Computed values

crystal & space group & system & functional & result & experiment \\
\hline
UCo5Si3 & P4/mmm & - & PBEsol & unit-cell parameter a 3.774 angstrom; c-axis lattice parameter 7.730 angstrom; calculated density 9.305 g/cm3; average nearest-neighbour interatomic distance 2.348 angstrom; distance from silicon to the closest atom in its first coordination shell 2.238 angstrom; first-shell Si bond distance (max.) 2.674 angstrom & - \\
Bi3AsS6 & Cm & - & PBEsol & unit-cell parameter a 19.14 angstrom; b-axis length 10.83 angstrom; c-axis lattice parameter 13.53 angstrom & - \\
rhombohedral LaAlO3 & R-3c & - & vdW-DF3-opt2 & unit-cell parameter a 5.373 angstrom; c-axis lattice parameter 13.105 angstrom & a = 3.79 Å (pseudo-cubic perovskite, single crystal, pseudo-cubic lattice parameter) \\
B3N2P & I-4m2 & 20 GPa & r2SCAN & unit-cell parameter a 2.723 angstrom; c-axis lattice parameter 11.63 angstrom; calculated density 3.519 g/cm3; average nearest-neighbour interatomic distance 1.639 angstrom; distance from nitrogen to the closest atom in its first coordination shell 1.600 angstrom; first-shell N bond distance (max.) 1.603 angstrom & - \\